At the r²SCAN level, CoF3 in R-3c shows a unit cell volume (hexagonal axes, Z = 6) of 281.3 Å³.

According to r2SCAN+rVV10, VTe$_{4}$ in P4/mcc, no. 124 has a unit cell volume (Z = 2) of 293.5 Å³.

At the LDA level, arsenopyrite (FeAsS) shows a unit cell volume (12 atoms) of 163.8 Å³ and a volume per atom of 13.65 Å³.

At the HSEsol+SOC level, BaCaMg in P4/nmm shows a unit cell volume of 248.3 Å³ and a number of atoms in the cell of 6.

According to rSCAN, CsCl-type CoSi has a unit cell volume of 21.30 Å³ and a number of formula units Z of 1.

At the r²SCAN level, Ba$_{2}$TaO$_{6}$B in P2$_{1}$/m, no. 11 shows a unit cell volume (20 atoms) of 313.2 Å³.

According to r²SCAN, Au$_{3}$V in P6$_{3}$/mmc, no. 194 (remark: not the ground state) has a unit cell volume of 136.5 Å³ and a number of formula units Z of 2.

According to GGA-PBEsol, antifluorite Na2S in Fm-3m has a unit cell volume (Z = 4) of 275.4 Å³ and a volume per atom of 22.95 Å³.

At the r²SCAN level, ABW-type LiZnPO$_{4}$·H$_{2}$O shows a unit cell volume of 426.8 Å³, a number of formula units Z of 4 and a volume per atom of 10.67 Å³.

According to r²SCAN, BeSrS$_{2}$ in I$\bar{4}$2d, no. 122 has a unit cell volume of 324.0 Å³ and a number of atoms in the cell of 16.

According to GGA-PBE, ZrSi$_{3}$Ge$_{4}$ in Cm, no. 8 has a unit cell volume (16 atoms) of 303.6 Å³ and a volume per atom of 18.97 Å³.

At the r²SCAN level, Ba$_{2}$GeO$_{4}$ in P2$_{1}$/m, no. 11 shows a unit cell volume (Z = 2) of 252.7 Å³.

According to r²SCAN, Ti$_{2}$Hf$_{2}$C$_{3}$ in C2/m, no. 12 has a unit cell volume (14 atoms) of 182.3 Å³.

According to PBE+U, Sc$_{2}$Eu$_{2}$O$_{5}$ in Ima2, no. 46 has a unit cell volume (Z = 4) of 547.2 Å³.

According to PET-OMat-S (machine-learned potential), PdSe in P4$_{2}$/mmc, no. 131 has a unit cell volume (Z = 2) of 90.38 Å³ and a volume per atom of 22.60 Å³.

At the r²SCAN level, spinel Rh$_{4}$FeCuS$_{8}$ shows a unit cell volume of 956.5 Å³, a number of atoms in the cell of 56 and a volume per atom of 17.08 Å³.